Calculated properties

r2SCAN meta-GGA predicts that the interchange of one Al atom and one Nb atom in monoclinic AlNbO4 (space group C2/m, no. 12) (charge: 0) has an energy to exchange two nearby atoms of 2.29 eV.
r2SCAN meta-GGA predicts that Ag2ZrTeO6 (space group R-3, no. 148) has a bulk modulus of 177 GPa.
r²SCAN + spin-orbit coupling gives electrons in CaCd2Sb2 (space group P-3m1) (remark: The undoped crystal's own electrons and holes change the coefficient by 10 μV/K or more up to 10¹⁸ per cm³ at 600 K and up to 10¹⁹ at 900 K, and the second set's often at heavier doping and lower temperature too. Those values hang on the gap, and on giving electrons and holes the same relaxation time. r2SCAN usually makes a gap too narrow. HSE06 gives these bands a gap of 0.56 eV) a highest power factor over relaxation time (with a coefficient of at least 100 microvolt per K, 300 K) of 13 ×10¹⁰ W/(m K² s).
DFT-LDA predicts that Ca2AsH(100) (space group P4/nmm, no. 129) (10.9 Å film) (remark: doubtful: it includes the strain energy of another functional's geometry) has a surface energy of 0.76 J/m².
r2SCAN meta-GGA predicts that NaSbBr2F4 (space group P42/m) has an electrons per atom (filled shells, Sb 5s) of 0.9, a band centre from the valence band top (filled shells, Sb 5s) of -8.78 eV, an electrons per atom (filled shells, Sb 5p) of 1.1, a band centre from the valence band top (filled shells, Sb 5p) of -4.74 eV, an electrons per atom (filled shells, Br 4p) of 5.3 and a band centre from the valence band top (filled shells, Br 4p) of -0.88 eV.
r²SCAN+rVV10 gives amorphous Si65Ca35 oxynitride with 22% N (remark: a learned potential made the glass) a density of 2.817 g/cm³, a Young's modulus of 93.880 GPa, a mean coordination of the cations of 4.775, a mean bond length of 2.009 Å and a formation energy of -2.704 eV/atom.
r²SCAN with HSE06 band edges gives Se on Sb's site in Hf2Pd2AlSb (space group I-42d) a transition level above valence band (+1/0) of 0.67 eV and a transition level below conduction band (+1/0) of 0.01 eV.
r2SCAN meta-GGA predicts that IrInGe (space group P4/nmm) has a wavelength (dip in reflectance) of 560 nm and a reflectance (dip in reflectance) of 44 %.